Calculated properties

Q: What does r2SCAN give for FeIrPd2 (#123)?
A: The volume of the conventional unit cell is 56.48 Å³, the number of formula units Z is 1 and the volume per atom is 14.12 Å³.